Calculated properties

## KAuCl3 [I4/m]
r2SCAN+rVV10 results
volume of the conventional unit cell (20 atoms): 544.2 Å³